{"formula": "tetragonal CaFeC", "sg": "No. 134", "xc": "r2SCAN", "unit-cell volume (Z = 4) [Å³]": 197.5, "volume per atom [Å³]": 16.46}
{"formula": "monoclinic PtNi4CuAl6", "sg": "No. 6", "xc": "PBE", "cell volume (Z = 1) [Å³]": 153.0, "volume per atom [Å³]": 12.75}